Calculated properties

We ran r2SCAN+rVV10 on AuSn(0001) with an indium(101) overlayer, fit 2 and found that its shortest distance across the interface is 2.70 Å.
When Mg2MnWO6 in P21/c is calculated with r2SCAN+U, the energy separation to the next valence band of the same spin is 0.00 eV.
When R-3c Ba3W2O9(11-20) on Cmcm InI(010) is calculated with r2SCAN+rVV10 with HSE06 band edges, the VBO (Ba3W2O9 relative to InI) is -2.30 eV and the CBO (Ba3W2O9 relative to InI) is 1.20 eV.
When C5H5BrN2 in P21/c is calculated with r2SCAN+rVV10, the hole effective mass along b is 16 m0 and the c-axis hole effective mass is 22 m0.
When Mn5AgAs2 in Pmmn is calculated with r2SCAN+rVV10, the μ_0M_s is 0.08 T and the abs(P(E_F)) is 3 %.
We ran r2SCAN meta-GGA on the (011) face of Ca2PdPtZn in Imm2 (Zn-terminated, with Pt beneath) and found that its electron work function is 3.75 eV.
When NbSi in Cmcm is calculated with r2SCAN meta-GGA, the imaginary part of the interband dielectric function at 3 eV is 14 and the imaginary part of the interband dielectric function at 5 eV is 12.
We ran r2SCAN shifted to the HSE06 gap on tetragonal Sr2CaWO6 and found that its ordinary refractive index at 589 nm is 2.06 and its refractive index at 589 nm for light polarized along c is 2.07.